Compound; Space group; Method; Result
Nb3CrSe6; P1; DFT (r2SCAN); "elastic constant (C11) 122 GPa; elastic constant (C12) 40.4 GPa; elastic constant (C13) 34.2 GPa; elastic constant (C22) 128 GPa; elastic constant (C23) 37.6 GPa; elastic constant (C33) 99.5 GPa"
Ni14NbGe; P4/mmm; DFT (r2SCAN); "nearest neighbours (Ni–Ni) 2.45 Å; nearest neighbours (Nb–Ni) 2.51 Å; nearest neighbours (Ni–Ge) 2.51 Å"
C5H8N4OS; P2_1/c; r2SCAN+rVV10; "electrons per atom (filled shells, N 2p) 3.8; band centre from the valence band top (filled shells, N 2p) -5.53 eV; electrons per atom (filled shells, S 3p) 3.9; band centre from the valence band top (filled shells, S 3p) -3.80 eV"
C8H20Cu3N2O14P4; P-1; r2SCAN+rVV10; "rms displacement at 298 K (P, a) 0.112 Å; rms displacement at 298 K (P, b) 0.077 Å; rms displacement at 298 K (P, c) 0.101 Å; rms displacement at 298 K (O, a) 0.139 Å; rms displacement at 298 K (O, b) 0.101 Å; rms displacement at 298 K (O, c) 0.120 Å"